formula  symmetry  theory  result
InNi6Sc8Sn  P2/m  HSEsol+SOC  cell volume (Z = 1) 268.9 Å³; volume per atom 16.81 Å³
LaYZr2O7  Imma  SevenNet-0+D3(BJ) (machine-learned potential)  cell volume V 610.8 Å³; number of atoms in the cell 44; volume per atom 13.88 Å³
PuRu2Si2  I4/mmm  DFT-PBEsol  unit cell volume 162.8 Å³; number of formula units Z 2
YInS3  P21/m  DFT-r2SCAN  cell volume V 278.3 Å³; number of formula units Z 2; volume per atom 27.83 Å³
InAlGaBP4  Pm  DFT-r2SCAN  cell volume V 154.9 Å³; number of formula units Z 1
CoFe2Ni  P-6m2  DFT-PBEsol  cell volume V 42.29 Å³; number of atoms in the cell 4
Al2IrRu3Ti2  I-4m2  AM05  volume of the unit cell 218.1 Å³; number of atoms in the cell 16
CrSe2  I-42d  DFT-PBE  unit cell volume 332.2 Å³; number of formula units Z 4
CsH  Cmcm  DFT-r2SCAN  unit cell volume 236.3 Å³; number of formula units Z 4
CaCo2P2  P4/nmm  DFT-r2SCAN  volume of the unit cell (10 atoms) 138.8 Å³
Cu2MoTe4  I-42m  r2SCAN+rVV10  unit cell volume 385.8 Å³; number of atoms in the cell 14; volume per atom 27.56 Å³
CrSi2  Fddd  DFT-r2SCAN  unit cell volume (24 atoms) 277.8 Å³